Calculated properties

HSE06+D3(BJ) run on ClI5IrP3Rh2 [Cm] finished: calculated band gap = 0.7 eV
r²SCAN+rVV10 run on MoO3 (100)/Si (110), lattice match 4 finished: work of separation = 1.50 J m-2, minimum interfacial distance = 1.63 Å, interfacial dipole shift = 1.42 eV
DFT (r2SCAN) run on CoFeP2 [P21/m] finished: shear elastic modulus = 143 GPa, modulus of elasticity = 350 GPa, negative ratio of transverse to axial strain = 0.23, crystallographic density Dx = 6.56 g/cm3, bulk modulus of elasticity = 214 GPa, A^U = 0.08
DFT (r2SCAN) run on TaNb5Ir2 [P-4m2] finished: volume-normalised absorption cross-section of a small spherical particle in water over 400–700 nm = 9.3 μm²/μm³, volume-normalised absorption cross-section of a small spherical particle in water over 700–1350 nm = 3.0 μm²/μm³
r²SCAN on a learned potential's paths run on YTi2Ga4 [I4/mmm], Ga migration by the vacancy mechanism, path: the easiest finished: barrier height for migration = 0.97 eV
r²SCAN+rVV10 run on RbK2MgBr5 [Immm] finished: VB1–VB2 splitting = 0.09 eV
DFT (r2SCAN) run on Co12Nd2P7 [P-6] finished: mean Bader basin volume V_Bader of Nd = 16.2 Å3, mean Bader basin volume V_Bader of Co = 10.5 Å3, mean Bader basin volume V_Bader of P = 14.1 Å3
DFT (r2SCAN) run on Au4Ga2Zr3 [C2/m] finished: stiffness coefficient c44 = 59.2 GPa, stiffness coefficient c55 = 64.0 GPa, stiffness coefficient c66 = 67.6 GPa, stiffness coefficient c15 = -28.7 GPa, stiffness coefficient c25 = -11.2 GPa, stiffness coefficient c35 = -21.4 GPa
hybrid DFT (HSE06) run on BaCl2·2H2O [P21/c] finished: calculated smallest direct gap = 6.84 eV, calculated E_gap with SO coupling = 6.82 eV
DD-RSH-CAM run on spinel magnesium thioindate, indium-on-magnesium antisite finished: (+/-) thermodynamic transition level above the valence band edge = 2.88 eV, (+/-) thermodynamic transition level below the conduction band edge = 0.44 eV
DFT (r2SCAN) run on tetragonal SiS2 [I-42d] finished: calculated band gap = 3.5 eV
DFT (r2SCAN) run on AuZn [I41/amd] finished: formation energy per atom = -0.2 eV/atom; vs measured: AuZn (Pm-3m): formation enthalpy -46.1 kJ/mol (298 K)